First-principles data

Task: estimate the r²SCAN+rVV10 result for a-Te73As27 (remark: a learned potential made the glass).
Answer: mass per unit volume 5.46 g/cc